Pd3Fe7 (C2/m) (no spin) was studied in HSEsol (remark: doubtful: it includes the strain energy of another functional's geometry), where its total energy with respect to the ferromagnetically initialised solution equals 2316 meV per Fe atom.